Computed values

When F-43m GaSb(111)A on R-3m Bi2Te3(0001) is calculated with r2SCAN+rVV10, the work of separation is 0.43 J/m² and the shortest distance across is 2.92 Å.
When an iron(110)/PdCoO2(01-12) junction is calculated with r2SCAN+rVV10, the work of separation is 3.39 J/m², the shortest distance across is 2.02 Å and the contact potential is -0.07 eV.
We ran r2SCAN+rVV10 on a tantalum(V) nitride (001)/RbLuO2(10-14) junction and found that its work of separation is 1.41 J/m², its shortest distance across is 2.00 Å and its interface dipole is 3.19 eV.
We ran r2SCAN+rVV10 on a dititanium nitride (110)/trigonal lanthanum oxide (01-11) junction (remark: this method failed a lab check: work of separation) and found that its work of separation is 2.10 J/m².
We ran r2SCAN+rVV10 on a Cs2HgO2(001)/tin dioxide (100) junction and found that its work of separation is 0.389 J/m², its shortest distance across is 3.18 Å and its interface dipole is -2.97 eV.
We ran r2SCAN+rVV10 on an aluminum(111)/RbLaO2(0001) junction (remark: this method failed a lab check: work of separation) and found that its work of separation is 0.288 J/m².
When a scandium niobate (010)/RuIn3(001) junction is calculated with r2SCAN+rVV10, the work of separation is 0.69 J/m², the shortest distance across is 2.28 Å and the interface dipole is -0.41 eV.
When Pm-3m YB6(110) on F-43m BAs(110) is calculated with r2SCAN+rVV10 (remark: this method failed a lab check: work of separation), the work of separation is 1.87 J/m².
We ran r2SCAN+rVV10 on Fm-3m Cu(111) on P63mc InN(10-10) (remark: this method failed a lab check: work of separation) and found that its work of separation is 2.06 J/m².
When Im-3m Na(110) on I4/mmm NbPd3(101), fit 4 is calculated with r2SCAN+rVV10, the work of separation is 1.82 J/m², the shortest distance across is 2.78 Å and the contact potential is -1.68 eV.
When Fm-3m TaC(100) on R-3m PtCoO2(11-20) is calculated with r2SCAN+rVV10, the work of separation is 2.32 J/m², the shortest distance across is 2.13 Å and the contact potential is -1.21 eV.
When a Ni3Sn4(001)/rubidium chloride (100) junction is calculated with r2SCAN+rVV10 (remark: this method failed a lab check: work of separation), the work of separation is 0.27 J/m².